Within r2SCAN+rVV10 with HSE06 band edges, tetragonal ZnSiAs2(110) grown on orthorhombic Sb2S3(100) is found to have a hole barrier from ZnSiAs2 into Sb2S3 of 0.84 eV and an electron barrier from Sb2S3 into ZnSiAs2 of 0.75 eV. cubic CoCr2O4(110) grown on cubic InP(110) was studied in r2SCAN+rVV10 with HSE06 band edges, where its hole barrier from CoCr2O4 into InP equals -0.916 eV and its electron barrier from InP into CoCr2O4 equals 1.56 eV. tetragonal PbTiO3(100) grown on orthorhombic BaTiO3(100) was studied in r2SCAN+rVV10 with HSE06 band edges, where its hole barrier from PbTiO3 into BaTiO3 equals 0.85 eV and its electron barrier from BaTiO3 into PbTiO3 equals 0.19 eV. F-43m CdS(110) on I-42d CuInSe2(110) was studied in r2SCAN+rVV10, where its hole barrier from CdS into CuInSe2 equals -1.35 eV. Measurements on the interface of CdS with CuInSe2 find a valence band offset of 0.79 eV (in size, (001) face, CdS on decapped CuInSe2(001), photoemission). α-BiNbO4(010) grown on cubic AlP(110) was studied in r2SCAN+rVV10 with HSE06 band edges, where its hole barrier from BiNbO4 into AlP equals -1.50 eV. orthorhombic BaCO3(100) grown on trigonal La2O3(0001) was studied in r2SCAN+rVV10 with HSE06 band edges, where its hole barrier from BaCO3 into La2O3 equals -1.15 eV and its electron barrier from La2O3 into BaCO3 equals -0.16 eV. wurtz-kesterite Ag2ZnSiS4(010) grown on tetragonal Sr2TiO4(110) was studied in r2SCAN+rVV10 with HSE06 band edges, where its hole barrier from Ag2ZnSiS4 into Sr2TiO4 equals 1.13 eV and its electron barrier from Sr2TiO4 into Ag2ZnSiS4 equals 0.57 eV. F-43m CdS(110) on Fm-3m PbSe(100) was studied in r2SCAN+rVV10 with HSE06 band edges, where its hole barrier from CdS into PbSe equals -1.44 eV. trigonal Ge2Sb2Te5(0001) grown on trigonal PtS2(0001) was studied in r2SCAN+rVV10 with HSE06 band edges, where its hole barrier from Ge2Sb2Te5 into PtS2 equals 0.79 eV and its electron barrier from PtS2 into Ge2Sb2Te5 equals -0.08 eV. Within r2SCAN+rVV10 with HSE06 band edges, Fm-3m CaTe(100) on I4/mmm Ca4P2O(001) is found to have a hole barrier from CaTe into Ca4P2O of 0.303 eV and an electron barrier from Ca4P2O into CaTe of 0.291 eV. Within r2SCAN+rVV10 with HSE06 band edges, Fd-3m Gd2Sn2O7(110) on Pna21 LiB3O5(100) (remark: 4f levels left out) is found to have a hole barrier from Gd2Sn2O7 into LiB3O5 of 0.56 eV and an electron barrier from LiB3O5 into Gd2Sn2O7 of -3.30 eV. hexagonal CdS(10-10) grown on InSe(0001) (P-6m2) was studied in r2SCAN+rVV10 with HSE06 band edges, where its hole barrier from CdS into InSe equals -0.439 eV and its electron barrier from InSe into CdS equals 0.651 eV.